Simulation summary

PBEsol+DMFT gives HfNbGaC (space group P-3m1, No. 164) an electronic heat capacity coefficient γ of 2.700 mJ/(mol K²).
DFT-r2SCAN gives SnNb6S8 (space group P-3) an energy above hull of 50 meV/atom, a cohesive energy of 5.53 eV/atom, a states at Fermi level of 0.14 per eV per atom, an unenhanced Sommerfeld coefficient of 5.0 mJ/(mol K²), a density of 5.69 g/cm³ and a formation energy with spin-orbit coupling of -1.165 eV/atom.
r2SCAN+U+rVV10 gives Cs3Cr2Br7 (space group I4/mmm, No. 139) an energy above hull of 19 meV/atom, a states at Fermi level of 0.21 per eV per atom, an unenhanced Sommerfeld coefficient of 6.0 mJ/(mol K²) and a density of 4.46 g/cm³.
DFT-r2SCAN predicts that Hf2NiAl3 (space group P63/mmc, No. 194) has an energy above hull of 18 meV/atom, a cohesive energy of 5.27 eV/atom, a states at Fermi level of 0.67 per eV per atom, an unenhanced Sommerfeld coefficient of 9.42 mJ/(mol K²), a density of 8.54 g/cm³ and a formation energy with spin-orbit coupling of -0.582 eV/atom.
DFT-r2SCAN gives ErV2Al20 (space group Fd-3m, No. 227) an energy above hull of 0.0 meV/atom, a states at Fermi level of 0.34 per eV per atom, an unenhanced Sommerfeld coefficient of 18.6 mJ/(mol K²) and a density of 3.62 g/cm³.
DFT-r2SCAN gives LaTi2Ga4 (space group I4/mmm, No. 139) an energy above hull of 102 meV/atom, a cohesive energy of 4.07 eV/atom, a states at Fermi level of 0.57 per eV per atom, an unenhanced Sommerfeld coefficient of 9.31 mJ/(mol K²) and a density of 6.47 g/cm³.
DFT-r2SCAN gives Ti2Cr4Ga3C3 (space group C2/c, No. 15) an energy above hull of 6 meV/atom, a cohesive energy of 4.95 eV/atom, a states at Fermi level of 0.40 per eV per atom, an unenhanced Sommerfeld coefficient of 11.3 mJ/(mol K²) and a density of 6.33 g/cm³.
PBEsol+DMFT gives NbFe4Pd (space group F-43m, No. 216) an electronic heat capacity coefficient γ of 164.64 mJ/(mol K²).
DFT-r2SCAN gives LiScMgPt (space group F-43m, No. 216) an energy above hull of 21 meV/atom, a cohesive energy of 3.97 eV/atom, a states at Fermi level of 0.95 per eV per atom, an unenhanced Sommerfeld coefficient of 9.00 mJ/(mol K²), a density of 6.60 g/cm³ and a formation energy with spin-orbit coupling of -0.714 eV/atom.
DFT-r2SCAN predicts that Ba2Sr8Mg (space group P4/mmm, No. 123) has an energy above hull of 54 meV/atom, a cohesive energy of 1.80 eV/atom, a states at Fermi level of 0.45 per eV per atom, an unenhanced Sommerfeld coefficient of 11.8 mJ/(mol K²) and a density of 2.69 g/cm³.
PBEsol+DMFT gives RhPtNiGa (space group F-43m) (+1.5% biaxial strain in the (110) plane) an electronic heat capacity coefficient γ of 30.936 mJ/(mol K²).
DFT-r2SCAN predicts that YPd2Zn3 (space group P6/mmm, No. 191) has an energy above hull of 0.0 meV/atom, a cohesive energy of 3.46 eV/atom, a states at Fermi level of 0.50 per eV per atom, an unenhanced Sommerfeld coefficient of 7.02 mJ/(mol K²) and a density of 8.15 g/cm³.
r2SCAN+U, quasi-harmonic to first order, at constant pressure, with the electrons' part, if any gives MgNi4O8 (space group R-3m, No. 166) a heat capacity at constant pressure at 300 K by r2SCAN+U of 225 J/(mol K).
DFT-r2SCAN gives Sc9In2Al (space group P4/mmm) an energy above hull of 24 meV/atom, a cohesive energy of 4.05 eV/atom, a states at Fermi level of 0.64 per eV per atom, an unenhanced Sommerfeld coefficient of 18.2 mJ/(mol K²) and a density of 4.02 g/cm³.
r2SCAN+rVV10 gives melt-quenched amorphous 77SiO2–23TiO2 (mol%) (remark: a learned potential made the glass) a vibrational entropy at 300 K of 1.80 k_B per atom and a zero-point energy of 98.2 meV/atom.
PBEsol+DMFT gives SrCaCo4C4 (space group I422) an electronic heat capacity coefficient γ of 20.97 mJ/(mol K²).
DFT-r2SCAN gives Mg6PdAu (space group I4/mmm, No. 139) an energy above hull of 70 meV/atom, a cohesive energy of 2.58 eV/atom, a states at Fermi level of 0.28 per eV per atom, an unenhanced Sommerfeld coefficient of 5.20 mJ/(mol K²), a density of 4.85 g/cm³ and a formation energy with spin-orbit coupling of -0.359 eV/atom.
PBEsol+DMFT predicts that CrPtNi6 (space group P4/mmm) has an electronic heat capacity coefficient γ of 56.128 mJ/(mol K²).
PBEsol+DMFT gives Sr3Cu2O5 (space group Immm, No. 71) (remark: doubtful: the run may have ended in a false, metastable or unconverged electronic or spin state) an electronic heat capacity coefficient γ of 22.23 mJ/(mol K²).
r2SCAN+rVV10 predicts that ordered Hg0.5Cd0.5F (space group R-3m, No. 166) has an energy above hull of 190 meV/atom, a cohesive energy of 2.67 eV/atom, a states at Fermi level of 0.09 per eV per atom, an unenhanced Sommerfeld coefficient of 0.40 mJ/(mol K²), a density of 6.94 g/cm³ and a formation energy with spin-orbit coupling of -1.686 eV/atom.
DFT-r2SCAN gives BaMg9Ag3 (space group C2/m, No. 12) an energy above hull of 31 meV/atom, a cohesive energy of 2.13 eV/atom, a states at Fermi level of 0.47 per eV per atom, an unenhanced Sommerfeld coefficient of 14.6 mJ/(mol K²) and a density of 3.79 g/cm³.
PBEsol+DMFT at 600 K with a fixed double counting predicts that FeCo3B4 (space group Pm, No. 6) has a magnetic ions' share of the states at the poorer edge of the gap by DMFT, taken as 0 if there is no gap or a wide band sets it of 0.00 % and an electronic heat capacity coefficient by DMFT of 30.32 mJ/(mol K²).
r2SCAN+rVV10 predicts that melt-quenched amorphous 58.1HfO2–16.3Al2O3–25.6SiO2 (mol%) (remark: a learned potential made the glass) has a vibrational entropy at 300 K of 2.08 k_B per atom and a zero-point energy of 81.7 meV/atom.
PBEsol+DMFT at 600 K with a fixed double counting gives Fe2AlB2 MAB phase a magnetic ions' share of the states at the poorer edge of the gap by DMFT, taken as 0 if there is no gap or a wide band sets it of 0.00 % and an electronic heat capacity coefficient by DMFT of 28.5 mJ/(mol K²).